Crystal	Symmetry	Case	Theory	Remark	Result
Na5B2P3O13	P21	-	hybrid DFT (HSE06)	-	theoretical least direct gap 7.17 eV; theoretical band gap with spin-orbit coupling 7.14 eV
Na2WOCl5	No. 107	-	DFT (r2SCAN)	without LO-TO splitting	highest zone-center phonon 979 cm⁻¹
C4H6Se2	No. 43	-	PBEsol+D3(BJ)	doubtful	hole mass (harmonic mean over directions) 2.027 m_e
K2Sc2NpO6	C2/m	-	DFT (r2SCAN)	-	electron density of states mass 7.8 m_e; effective density of conduction states at 300 K 5.5e+20 per cm³; distance to the next conduction band of its spin 0.02 eV; hole mass 19 m_e; hole density of states mass 14 m_e; effective density of valence states at 300 K 1.3e+21 per cm³
Cs3IrH6	No. 225	-	DFT (r2SCAN)	-	gap slope with pressure 42.6 meV/GPa; theoretical gap slope with log volume -1.00 eV; theoretical least direct gap slope with log volume -1.00 eV; hydrostatic bulk modulus 23.5 GPa
MgPd3Al6	No. 11	-	DFT (r2SCAN)	-	plasma frequency 4.29 eV; rms Fermi velocity 6.52 ×10⁵ m/s; resistivity times mean free path 18.8 ×10⁻¹⁶ Ω m²; lowest plasma frequency 2.90 eV; highest plasma frequency 5.50 eV; resistivity times mean free path along best axis 12.5 ×10⁻¹⁶ Ω m²
Sr6ZrO8	Fm-3m	interstitial Zr	DD-RSH-CAM	-	transition level above valence band (+4/+3) 4.65 eV; transition level below conduction band (+4/+3) 2.27 eV; transition level above valence band (+2/0) 5.77 eV; transition level below conduction band (+2/0) 1.15 eV
NaTlPb2Cl8	No. 10	-	r2SCAN+rVV10 shifted to the HSE06 gap	-	refractive index at long wavelengths 1.99; electronic permittivity 3.98; refractive index at 589 nm 2.12; birefringence at long wavelengths 0.032; birefringence at 589 nm 0.081; onset of direct absorption at 1 per μm 2.53 eV
Ho2Si4CN6	No. 14	P-on-C substitution	r2SCAN with HSE06 band edges	further charges may be stable	unpaired electrons (charge +1) 0.00; unpaired electrons (charge 0) 1; unpaired electrons (charge -1) 0.00
YAl7N8	No. 8	at 600 K	DFT (r2SCAN)	-	cubic forces at classical thermal displacements percent of harmonic 17; four phonon percent of heat carrying phonons scattering 5
BaCu3Rh4O12	Im-3	-	r2SCAN+U	-	electrons per atom (filled shells, Ba 5p) 5.8; band centre from the Fermi level (filled shells, Ba 5p) -10.68 eV; electrons per atom (filled shells, Cu 3d) 9.2; band centre from the Fermi level (filled shells, Cu 3d) -3.63 eV; electrons per atom (filled shells, Rh 4d) 7.0; band centre from the Fermi level (filled shells, Rh 4d) -3.36 eV
InAl3N4	Amm2	neutral N vacancy (next to 3 Al and 1 In), 32-atom cell	DFT (r2SCAN)	-	net spin moment of the cell 1 μB; largest spin moment on one atom 0.052 μB
WPt2Ni2	No. 12	(100) surface plane, 9.0 Å film	HSEsol	-	work function 5.0 eV
Ta4Ti2C3	No. 157	-	SevenNet-l3i5 (machine-learned potential)	-	formation energy -0.7 eV per atom
Tl2CoMnCl6	No. 2	-	r2SCAN+U	-	electrons per atom (filled shells, Tl 6s) 2.0; band centre from the valence band top (filled shells, Tl 6s) -2.72 eV; electrons per atom (filled shells, Tl 6p) 0.7; electrons per atom (filled shells, Co 3d) 7.2; band centre from the valence band top (filled shells, Co 3d) -3.03 eV; electrons per atom (filled shells, Mn 3d) 5.2
Mg8Pd2In	C2/m	-	DFT (r2SCAN)	-	colour CIELAB (L*) 90; colour CIELAB (a*) -1; colour CIELAB (b*) 2; colour CIELAB (C*) 2
TaAlCo3Cu	No. 160	-	SOGGA	doubtful: it includes the strain energy of another functional's geometry	formation energy -0.2 eV per atom
LaFe2Si2	No. 139	-	HISS	-	density of states within about 0.2 eV of the Fermi level 0.248 states/eV per atom
CaPdSeO6	P312	-	DFT (r2SCAN)	-	static dielectric constant 10
FeIr2Rh	No. 25	(110) surface plane, 8.7 Å film	rev-vdW-DF2	not the ground state	magnetic moment 0.6 μB per atom
Sc2PdAl	P4/mmm	-	DFT (r2SCAN)	-	states at the Fermi level 0.40 per eV per atom
SrPdZn4	Pmma	-	DFT (r2SCAN)	-	field gradient Vzz (Sr) 2.25 ×10²¹ V/m²; field gradient's asymmetry (Sr) 0.96; quadrupole coupling size (Sr) 16.6 MHz; highest NQR line (Sr) 2.55 MHz; field gradient Vzz (Pd) 6.36 ×10²¹ V/m²; field gradient's asymmetry (Pd) 0.79
ScV2Ru3	No. 123	-	DFT (r2SCAN)	-	absorption of a small sphere in water (400 to 700 nm) 7.0 μm²/μm³; absorption of a small sphere in water (700 to 1350 nm) 2.9 μm²/μm³
BiCr(PO4)2	P-3m1	-	r2SCAN+U	-	formation energy -2.3 eV per atom
HgCdSeS	No. 160	-	r2SCAN+rVV10	-	electrons per atom (filled shells, S 3p) 5.2; band centre from the valence band top (filled shells, S 3p) -2.73 eV
PtAu5	No. 10	-	DFT (PBEsol)	-	density 19.35 g/cm³; mean distance to the nearest neighbour 2.849 Å; lattice constant a 4.117 Å; lattice constant b 4.092 Å; lattice constant c 6.339 Å; β of the conventional cell 108.5 °
V6Ga2N	No. 164	-	DFT (r2SCAN)	-	formation energy -0.6 eV per atom
Ga2TaO5	P-1	-	DFT (r2SCAN)	-	formation energy -2.4 eV per atom
monoclinic EuI2	-	-	r2SCAN+rVV10	-	electron mass (at 20° from a) 0.54 m_e; electron mass (at 20° from the normal to the ab plane) 1.1 m_e; electron mass (along b) 4.9 m_e
Cd5Se3Te2	No. 44	+0.8% biaxial strain in the (010) plane	hybrid DFT (HSE06)	-	lattice constant a 4.500 Å; lattice constant b 22.16 Å; lattice constant c 6.353 Å; density 5.526 g/cm³; mean distance to the nearest neighbour 2.703 Å; shortest distance from Cd to its first shell of neighbours 2.670 Å
U6Co	I4/mcm	-	DFT (r2SCAN)	-	volume 19 Å³ per atom
MgGa	C2/m	-	DFT (r2SCAN)	-	nearest neighbours (Ga–Ga) 2.65 Å; nearest neighbours (Mg–Ga) 2.88 Å